Calculations on a sheet of Ge3Te4 [R-3m] (2 layers) with HSE06 yield a work function Φ of 4.94 eV.
Calculations on the (021) surface of BaPd3Au2 [Cmmm] with r2SCAN yield a work function Φ of 3.85 eV.
With r2SCAN, we obtain for a (101)-oriented GaLi2Mg surface [P4/nmm] a work function Φ of 3.09 eV.
Calculations on a (100)-oriented Al2CoMn surface [P4/mmm] (MnAl termination above CoAl) with r2SCAN yield a work function Φ of 4.61 eV.
Calculations on the (001) surface of Y5Cu3 [P4/mmm] (ending in Y over Cu and Y) with r2SCAN yield a work function Φ of 3.22 eV.
With PBEsol, we obtain for a (015)-oriented CrN3Th2 surface [Immm] a work function Φ of 2.68 eV.
With r²SCAN+rVV10, we obtain for the (001) surface of HgGeSe [P21/m] (ending in Hg over Hg) a work function Φ of 4.14 eV.
With r2SCAN, we obtain for a (111)-oriented fcc B6Fe23 surface a work function Φ of 4.08 eV.
With EV93, we obtain for a (101)-oriented In4PdZn surface [P4/mmm] (thickness t = 14.8 Å) a work function Φ of 3.50 eV.
Calculations on the (100) surface of Sc3Cu4Ge4 [Immm] (ending in Sc3Cu4Ge4 over Sc3Cu4Ge4) with r2SCAN yield a work function Φ of 4.35 eV.
Calculations on a (02-21)-oriented CoNNi6 surface [R-3] with r2SCAN yield a work function Φ of 4.48 eV.
Calculations on the (10-10) surface of BaSr [P-3m1] (3.7 Å film) with MS0 yield a work function Φ of 2.34 eV.
With r2SCAN, we obtain for the (210) surface of B2 HfRu [Pm-3m] a work function Φ of 3.83 eV.
Calculations on a (001)-oriented Al10Au5Gd2Si2 surface [I4/mmm] (Au termination above 2 Al and Au) with r2SCAN yield a work function Φ of 4.19 eV.
With r2SCAN, we obtain for a (211)-oriented MnRh surface [Pm-3m] a work function Φ of 4.26 eV.
Calculations on a slab cut parallel to the (100) plane of FeGe2 (thickness ≈ 9 Å) with r2SCAN (remark: doubtful) yield a work function Φ of 4.89 eV.